Calculated properties

DFT-r2SCAN predicts that BaCa2N4W (Pmn2_1, no. 31) has an energy above the convex hull of 44 meV atom⁻¹, a cohesive energy per atom of 5.37 eV atom⁻¹, a calculated density of 5.15 g/cm^3 and a heat of formation with spin-orbit effects included of -1.198 eV atom⁻¹.
DFT-r2SCAN predicts that CO3Yb (Pmmn, no. 59) has an energy above the convex hull of 211 meV atom⁻¹, a cohesive energy per atom of 5.84 eV atom⁻¹, a calculated density of 7.37 g/cm^3 and a heat of formation with spin-orbit effects included of -2.189 eV atom⁻¹.
r2SCAN+rVV10 gives C3H7NO7Zn (P212121) an energy above the convex hull of 222 meV atom⁻¹, a cohesive energy per atom of 4.35 eV atom⁻¹ and a calculated density of 2.09 g/cm^3.
r2SCAN+rVV10 gives Fr2O3Os (P6_3/mmc, no. 194) an energy above the convex hull of 50 meV atom⁻¹, a calculated density of 6.64 g/cm^3 and a heat of formation with spin-orbit effects included of -1.383 eV atom⁻¹.